Simulation summary

DFT (r2SCAN) predicts that B2 IrYb has a ΔE_hull of 61 meV per atom, an atomization energy per atom of 5.20 eV/atom, a density of states at the Fermi energy of 1.67 per eV per atom, a Sommerfeld parameter γ from the bare DOS at EF of 7.88 mJ/(mol K²), a crystallographic density Dx of 16.03 g/cm3 and a formation energy per atom including spin-orbit coupling of -0.642 eV/atom.